{"compound": "Ba(ClO4)2·3H2O", "space_group": "P63/m", "system": "electrons", "method": "HSE06+SOC", "Seebeck coefficient at 300 K (doping 1e+18 per cm³) [μV/K]": -411, "Seebeck coefficient at 300 K (doping 1e+19 per cm³) [μV/K]": -219, "Seebeck coefficient at 300 K (doping 1e+20 per cm³) [μV/K]": -70}
{"compound": "CH4EuNaO7P2", "space_group": "P2_1/c", "method": "r2SCAN+rVV10", "site moments (Eu) [μB]": 5.95}
{"compound": "CoZnO3", "space_group": "C2/c", "method": "r2SCAN+U", "elastic constant (C44) [GPa]": 102, "elastic constant (C55) [GPa]": 43.2, "elastic constant (C66) [GPa]": 24.4, "elastic constant (C15) [GPa]": 10.2, "elastic constant (C25) [GPa]": 19.9, "elastic constant (C35) [GPa]": -20.2}
{"compound": "Rh5Sr6O15", "space_group": "R32", "method": "r²SCAN", "net magnetic moment [μB per atom]": 0.00}
{"compound": "Ga2PtLa", "space_group": "Cmcm", "method": "r²SCAN", "bulk modulus [GPa]": 101}
{"compound": "m-HfO2", "system": "Ca_Hf–H_i", "method": "r²SCAN", "metastable transition level above valence band (-2/-3) [eV]": 2.59}
{"compound": "Al2Ir3Ti", "space_group": "P4/mmm", "method": "r²SCAN", "volume [Å³ per atom]": 13.9}
{"compound": "CuSbS3", "space_group": "R-3", "system": "Co on Cu's site, in the growth that favours it most", "method": "r2SCAN+rVV10 with HSE06 band edges", "remark": "further charges may be stable", "formation energy with Fermi level at valence band top (charge +2) [eV]": -0.71}
{"compound": "VLiRb2S4", "space_group": "Fddd", "system": "neutral point defect v_Rb, Rb-rich conditions", "method": "r2SCAN+rVV10", "formation energy [eV]": 4.33}
{"compound": "GaSe2", "space_group": "P1", "method": "HSE06", "electronic permittivity": 7.87, "refractive index": 2.81, "birefringence": 0.818, "reflectance below the gap": 0.225, "electronic polarisability [Å³ per formula unit]": 12.4}
{"compound": "4H-SiC", "system": "O_C–Sc_Si", "method": "HSE06", "transition level above valence band (+1/0) [eV]": 2.49, "transition level below conduction band (+1/0) [eV]": 0.65, "transition level above valence band (0/-1) [eV]": 2.63, "transition level below conduction band (0/-1) [eV]": 0.51}
{"compound": "BiGa5Sr5", "space_group": "P-6m2", "method": "r²SCAN", "formation energy [eV per atom]": -0.62}